Formula & Space group & Functional & Result \\
\hline
Ag3RuF7 & Cm, #8 & GGA-PBEsol & unit cell volume (22 atoms) 314.4 Å³ \\
VGe & P213 & PET-OMAD-S (machine-learned potential) & volume of the unit cell (8 atoms) 111.5 Å³ \\
Pd$_2$Cu$_2$Sn & I4mm & vdW-DF-cx & volume of the unit cell (10 atoms) 148.6 Å³; volume per atom 14.86 Å³ \\
La2PtSi2 & C2/m & r2SCAN meta-GGA & conventional cell volume (20 atoms) 474.4 Å³ \\
delafossite copper gallium oxide & - & r2SCAN meta-GGA & conventional cell volume (hexagonal axes, 12 atoms) 131.7 Å³; volume per atom 10.97 Å³ \\
Ca$_6$Sb$_3$Br$_2$Cl & P31m & PET-OMAD-S (machine-learned potential) & cell volume V (Z = 1) 408.8 Å³ \\
MgY$_2$ScN & P4/mmm & optB86b-vdW & unit cell volume 106.0 Å³; number of atoms in the cell 5 \\
Sr$_3$CaN$_4$H$_2$ & P1 & GGA-PBEsol & cell volume 166.3 Å³; number of atoms in the cell 10 \\
BaBi & P-6m2 & PET-OMAD-S (machine-learned potential) & unit cell volume 175.3 Å³; number of atoms in the cell 4 \\
HfTi2Bi & P21/m & r2SCAN meta-GGA & unit cell volume (Z = 2) 163.3 Å³ \\
zirconium disulfide & P4$_2$/nmc & GGA-PBE & conventional cell volume 125.6 Å³; number of formula units Z 2; volume per atom 20.94 Å³ \\
K2InH5 & P4/mmm & GGA-PBEsol & cell volume (8 atoms) 137.5 Å³ \\